First-principles data

Formula, Symmetry, Case, Theory, Remark, Result
Ga4LaNaS8, "Fddd, no. 70", "Na monovacancy, in the growth that favours it most", r²SCAN with HSE06 band edges, further charges may be stable, ΔEf(q = +1) with the Fermi energy at the VBM 1.52 eV; ΔEf(q = 0) with the Fermi energy at the VBM 1.31 eV; ΔEf(q = -1) with the Fermi energy at the VBM 1.83 eV
double perovskite TaYSr2O6, -, "O monovacancy, site 4e at 0.18 0.02 0.27", DD-RSH-CAM, further charges may be stable, (1+/2+) CTL above the VBM 4.44 eV; (1+/2+) CTL below the CBM 2.45 eV; (0/1+) CTL above the VBM 5.37 eV; (0/1+) CTL below the CBM 1.52 eV
HfF4, "P2_1/c, no. 14", at 600 K, r2SCAN meta-GGA, -, κL along a in a single 100 nm grain 2.5 W/m-K; b-axis κph within one 100 nm crystallite 2.5 W/m-K; intragrain lattice thermal conductivity along c for a grain size of 100 nm 2.1 W/m-K
VCrF5, "C2/c, no. 15", -, r²SCAN+U, -, elastic stiffness C44 6.3 GPa; elastic stiffness C55 74.3 GPa; elastic stiffness C66 16.1 GPa; elastic stiffness C15 79.1 GPa; elastic stiffness C25 -31.1 GPa; elastic stiffness C35 -17.3 GPa
wolframite-type TaGaO4, -, -, r2SCAN meta-GGA, -, hull distance 0.0 meV/atom; cohesive energy of the solid 6.38 eV per atom; density ρ 8.22 g/cm³; ΔHf (incl. SOC) -2.685 eV per atom
Ti4C2SSe, "P-6m2, no. 187", -, vdW-DF2, -, N(E) within ~0.2 eV of EF 0.355 states/eV per atom
MoGdN3, "C2/c, no. 15", at 300 K, r2SCAN meta-GGA, -, cubic anharmonic force as a percentage of the harmonic force at classical thermal displacements 13; four-phonon percentage of the total scattering rate of heat-carrying phonons 7; wave-like tunneling share of κL in percent 6
RhZrHf, "P4/nmm, no. 129", -, r2SCAN meta-GGA, -, reflectivity for light of wavelength 450 nm 52 %; reflectivity for light of wavelength 550 nm 60 %; reflectivity for light of wavelength 633 nm 57 %; reflectivity for light of wavelength 650 nm 57 %
Li4Ge5O12, P-1, -, HSE06 hybrid DFT, -, calculated smallest valence-to-conduction band separation at the same k-point 5.11 eV; calculated SOC-corrected band gap 5.09 eV
AgPd6Fe, "P4/mmm, no. 123", -, r2SCAN meta-GGA, -, avg. Bader charge (Fe) 0.88 e; avg. Bader charge (Pd) -0.17 e; avg. Bader charge (Ag) 0.13 e
BiMnIrO6, P42nm, at 300 K, r²SCAN+U, "metallic, and in good metals electrons carry most of the heat; the lattice part leaves out scattering by electrons, so may be too high", κ_lat (a axis) 3.7 W/m-K; phonon thermal conductivity along b 3.7 W/m-K; κ_lat (c axis) 3.1 W/m-K
RuLaSr2O6, "P-1, no. 2", -, r2SCAN meta-GGA, not the ground state, density ρ 5.758 g/cm³; mean nearest-neighbor separation 2.116 Å; length of lattice vector a 5.800 Å; b 5.875 Å; c-axis lattice parameter 5.990 Å; average distance from the Sr site to its 12 nearest neighbors 2.995 Å
Lu2C3N6, "R-3c, no. 167", -, r2SCAN meta-GGA, -, E_form -0.92 eV per atom
Nb3GaBa4O12, "Im-3m, no. 229", -, r2SCAN meta-GGA, -, absorption cross section per unit volume of a small sphere in water from 400 to 700 nm 0.90 μm²/μm³; absorption cross section per unit volume of a small sphere in water from 700 to 1350 nm 15 μm²/μm³
In3CuTi12, "P4/mmm, no. 123", -, r2SCAN meta-GGA, -, PDOS(EF) of titanium 3d orbitals per eV per atom of Ti 0.79; PDOS(EF) of copper 3d orbitals per eV per atom of Cu 0.17; PDOS(EF) of indium 5s orbitals per eV per atom of In 0.011; PDOS(EF) of indium 5p orbitals per eV per atom of In 0.18
RaZn2P2, I4/mmm, -, HSE06 hybrid DFT, -, calculated E_gap 0.68 eV
Sn2GeTeSe3, "P1, no. 1", -, HSE06 hybrid DFT, -, calculated E_gap 0.00 eV
GeSb2, "P-3m1, no. 164", -, r²SCAN+rVV10, -, "current spin polarization (I_maj − I_min)/(I_maj + I_min) 0.00 %; root mean square Fermi velocity 16.12 10⁵ m/s; smallest principal plasma frequency 10.81 eV; bulk resistivity times mean free path, ρ0λ 6.9 10⁻¹⁶ Ω m²; best-axis resistivity scaling figure of merit ρ0 × λ 6.9 10⁻¹⁶ Ω m²; ρλ along the worst axis 6.9 10⁻¹⁶ Ω m²"
Rh4Ca3P4, "I-43m, no. 217", -, r2SCAN meta-GGA, -, avg. Bader charge (Ca) 1.40 e; avg. Bader charge (Rh) -0.47 e; avg. Bader charge (P) -0.58 e
PdCa2O4, "Pbam, no. 55", -, r2SCAN meta-GGA, -, average Bader volume per Ca atom 11.5 Å3; average Bader volume per Pd atom 11.7 Å3; average Bader volume per O atom 13.0 Å3
Al4Ga3, "Immm, no. 71", -, r2SCAN meta-GGA, -, unscreened plasma energy of the conduction electrons 12.00 eV; smallest principal Drude plasma energy ħω_p 11.83 eV; lowest plasmon energy ħω_pl 14.83 eV; quasi-static Q_LSPR (−ε1/ε2) at 633 nm 2.8; solar absorptance αs (opaque) 7 %; visible light transmission (VLT) through a 10 nm film 7 %
VNb2B4, "Immm, no. 71", -, r2SCAN meta-GGA, -, real permittivity ε′ at 633 nm 4.2; ε2 at 633 nm 19
a-Al0.5Si0.5N1.17/4H-SiC stack, -, -, r2SCAN meta-GGA, a learned potential made the glass, insulator density 2.800 g/cm³; optical dielectric constant of the insulator 3.955
Ga5CuS8, "P-42m, no. 111", -, r2SCAN meta-GGA, -, VB1–VB2 splitting 0.00 eV
AlAgP2S6, "Fdd2, no. 43", "S-site As, site 16b at 0.01 0.28 0.84", r²SCAN with HSE06 band edges, -, number of unpaired electrons (q = +1) 0.00; number of unpaired electrons (q = 0) 1; number of unpaired electrons (q = -1) 0.00
In3PAsSb, P3m1, -, r2SCAN meta-GGA, without LO-TO splitting, highest phonon wavenumber at q = 0 (without LO–TO splitting) 313 cm-1
Ta2AlLuO8, "P2/m, no. 10", on the lattice of ScAlTa2O8, DFT (PBEsol), -, calculated smallest direct gap 2.294 eV
Cs2SnS3, C2/m, -, r²SCAN+rVV10, -, E_form -1.16 eV per atom
Sr4MgRe2O12, R-3m, -, r2SCAN meta-GGA, -, atomic volume 12.5 Å^3/atom
V5S8, "C2/m, no. 12", "+1.5% biaxial strain in the (100) plane, other dimensions held", HSE06 hybrid DFT, -, calculated E_gap 0.80 eV
"R-3m HgIn(01-12) on Fd-3m Si(111), fit 2", -, -, r²SCAN+rVV10, -, closest atomic contact across the interface 2.55 Å
Be2Ge2AsP3, "C2, no. 5", "(001) facet, top layer As, then Be and, on the other side, top layer Be, then P", r2SCAN meta-GGA, -, average surface energy 1.31 J/m²; isotropic part of the mean tensile surface stress 1.6 N/m